1. Te$_{2}$Se (R3m): rMGGAC calculated band gap E$_{g}$ 0.91 eV
2. orthorhombic YF$_{3}$(010)/rhombohedral RbLaO$_{2}$(10$\bar{1}$4) interface: r2SCAN+rVV10 with HSE06 band edges valence-band edge of the film above that of the substrate -3.77 eV, conduction-band edge of the film above that of the substrate 1.80 eV